Simulation summary

Li3BN2 (lithium boron nitride) (space group C2/m) | r²SCAN+rVV10 | volume of the unit cell 109.6 Å³ | number of formula units Z 2 | volume per atom 9.130 Å³
CuSeS (space group P213) | r²SCAN+rVV10 | volume of the conventional unit cell (12 atoms) 208.6 Å³
MgNiCuSn (space group F-43m) | HSE03 | unit-cell volume (Z = 4) 242.3 Å³
Mg5Ag (space group I4/mcm) | DFT-r2SCAN | volume of the unit cell (24 atoms) 538.8 Å³
C12H11Cl2MnN5O (space group Cc) | r²SCAN+rVV10 | unit-cell volume 1382 Å³ | number of atoms in the cell 128 | volume per atom 10.80 Å³
Ta5Nb5W2 (space group C2/m) | DFT-r2SCAN | unit cell volume 422.4 Å³ | number of formula units Z 2
orthorhombic caesium molybdate | r²SCAN+U | unit cell volume 651.0 Å³ | number of formula units Z 4
TaGe2 (tantalum digermanide) (space group Cmcm) | r²SCAN+rVV10 | unit cell volume 198.0 Å³ | number of formula units Z 4